[HSE12s] CaAuAlSi2 (I-4m2): N(E) within ~0.2 eV of EF = 0.183 states/eV per atom
[r2SCAN+rVV10] Co3Si (P63/mmc), +3% uniaxial strain along [1-100]: N(E) within ~0.2 eV of EF = 0.944 states/eV per atom, E_strain = 10.73 meV/atom, uniaxial stress (+ tensile, − compressive) = 11.12 GPa
[PBEsol] silver silicide Ag6Si (No. 166): N(E) within ~0.2 eV of EF = 0.266 states/eV per atom
[r²SCAN] GaZnCo2Pt2Hf2 (No. 115), at a pressure of 4.5 GPa: N(E) within ~0.2 eV of EF = 0.228 states/eV per atom, spin polarization near the Fermi level = 96.70 %, maximum atom-resolved spin moment = 1.539 μB
[WC] Pt2Cd intermetallic (No. 164), in the Pt2Ag lattice: N(E) within ~0.2 eV of EF = 0.509 states/eV per atom, Fermi velocity averaged over the Fermi surface = 6.790 10⁵ m/s
[PBEsol] La6Co2Pt (P-31m): N(E) within ~0.2 eV of EF = 0.992 states/eV per atom, polycrystalline shear modulus in the Voigt-Reuss-Hill approximation = 10.27 GPa, E_Hill = 26.71 GPa, c11 = 49.57 GPa, c12 = 18.78 GPa, c13 = 10.68 GPa
[HSE06] RhZn intermetallic, film with its surfaces parallel to the (110) planes, approx. thickness 10 Å, Ag instead of the outermost Rh: N(E) within ~0.2 eV of EF = 0.334 states/eV per atom
[r²SCAN] FeCo2Pb intermetallic (No. 225): N(E) within ~0.2 eV of EF = 0.169 states/eV per atom, Fermi velocity averaged over the Fermi surface = 9.453 10⁵ m/s, spin polarization near the Fermi level = 80.75 %, polycrystalline shear modulus in the Voigt-Reuss-Hill approximation = 58.32 GPa, E_Hill = 156.0 GPa, c11 = 216.2 GPa
[optPBE-vdW] Ca2AuAg (P4/mmm): N(E) within ~0.2 eV of EF = 0.731 states/eV per atom, Fermi velocity averaged over the Fermi surface = 5.954 10⁵ m/s
[v2-sregTM] indium aluminum arsenide In2AlAs3 (No. 8), in the In2AlSb3 lattice (remark: doubtful): N(E) within ~0.2 eV of EF = 0.341 states/eV per atom
[r²SCAN] HfGe2 (Cmcm), +1% uniaxial strain along [001]: N(E) within ~0.2 eV of EF = 0.276 states/eV per atom, E_strain = 1.083 meV/atom, uniaxial stress (+ tensile, − compressive) = 1.891 GPa
[PBEsol] yttrium hafnium phosphide YHfP2, film with its surfaces parallel to the (11-20) planes, approximately 8 Å thick, indexed in the ordered unit cell, with Er on the outermost Y sites: N(E) within ~0.2 eV of EF = 1.183 states/eV per atom, spin polarization near the Fermi level = -71.36 %, maximum atom-resolved spin moment = 2.415 μB